[r²SCAN with HSE06 band edges] lithium strontium phosphide Li4SrP2 (R-3m), lithium-site vanadium, growth environment most conducive to this defect, lattice site 6c (0, 0, 0.14): defect formation energy at the valence band maximum (q = +4) = 0.19 eV, defect formation energy at the valence band maximum (q = +3) = -0.22 eV, defect formation energy at the valence band maximum (q = +2) = -0.34 eV, defect formation energy at the valence band maximum (q = +1) = 0.27 eV, defect formation energy at the valence band maximum (q = 0) = 1.54 eV, defect formation energy at the valence band maximum (q = -1) = 3.09 eV
[r²SCAN+rVV10 with HSE06 band edges] CuGa2AsTe2 (I-4m2), antisite arsenic on the tellurium sublattice, at the chemical potential limit most favorable to the defect: defect formation energy at the valence band maximum (q = 0) = 0.64 eV, defect formation energy at the valence band maximum (q = -1) = 0.67 eV